Calculated properties

HSE run on Cd₂NaBO₄ in I4̄2m, No. 121 finished: net magnetic moment per formula unit = 0.00 μB
r2SCAN+rVV10 run on GeAsSe in Amm2, No. 38 finished: net magnetic moment per formula unit = 0.00 μB
MGGAC run on Ni₉Co₂As in P4/mmm, No. 123 (remark: another spin order may be lower) finished: net magnetic moment per formula unit = 9.61 μB
GGA-PBE run on GdYO2 in R3m (remark: another spin order may be lower) finished: net magnetic moment per formula unit = 8.46 μB
r²SCAN run on SnPd₆Ti₃ in P1̄, No. 2 finished: net magnetic moment per formula unit = 0.00 μB
r²SCAN run on Ni3Fe2Te2O12 in R3 finished: net magnetic moment per formula unit = 0.00 μB
rev-vdW-DF2 run on Lu₃SeI₇ in P3m1, No. 156 finished: net magnetic moment per formula unit = 0.00 μB
r2SCAN+rVV10 run on inverse spinel Mn₂NiO₄ in Imma, No. 74 finished: net magnetic moment per formula unit = 6.00 μB
HISS run on Ta₂FeS₆ in C2/m, No. 12 (remark: other calculations of this phase find no net moment) finished: net magnetic moment per formula unit = 2.00 μB
GGA-PBE run on SnPtLuLi in F4̄3m, No. 216 finished: net magnetic moment per formula unit = 0.00 μB
r²SCAN run on Ti₈C₃N₂ in C2/m, No. 12 finished: net magnetic moment per formula unit = 0.00 μB
r2SCAN+U+rVV10 run on Mo₂Rb₃Br₉ in P6₃/mmc, No. 194 finished: net magnetic moment per formula unit = 0.00 μB
HSE run on In₃Ce in Pm3̄m, No. 221 (remark: in its own antiferromagnetic order) finished: net magnetic moment per formula unit = 0.00 μB
r2SCAN+D4 run on Ge₅Te₆ in C2/m, No. 12 finished: net magnetic moment per formula unit = 0.00 μB
r²SCAN run on In₂Ni₃SbO₈ in R3̄m, No. 166 (remark: the magnetic order is undecided) finished: net magnetic moment per formula unit = 5.70 μB
r2SCANh run on TaTiNdO₆ in P312, No. 149 (remark: 4f moments left out) finished: net magnetic moment per formula unit = 0.00 μB
r2SCAN+rVV10 run on Li2MnO2 in Immm finished: net magnetic moment per formula unit = 5.0 μB
r²SCAN run on Ga₂Sr₃SbO₉ in P3̄m1, No. 164 finished: net magnetic moment per formula unit = 0.00 μB
GGA-PBEsol run on Ir₆CoFe₂ in P3̄1m, No. 162 (remark: another spin order may be lower) finished: net magnetic moment per formula unit = 6.35 μB
r²SCAN run on FeZr₃ in C2/m, No. 12 finished: net magnetic moment per formula unit = 0.00 μB
r²SCAN run on CrWSr₂O₆ in Fmmm, No. 69 finished: net magnetic moment per formula unit = 0.00 μB
r²SCAN run on Mg3Mo in P-1 finished: net magnetic moment per formula unit = 0.00 μB
GGA-PBEsol run on Mn₂Hg₂STe₃ in Pmmm, No. 47 (remark: another spin order may be lower) finished: net magnetic moment per formula unit = 9.46 μB
PBEsol+SOC run on TlMoF₆ in R3̄, No. 148 (remark: another spin order may be lower) finished: net magnetic moment per formula unit = 0.99 μB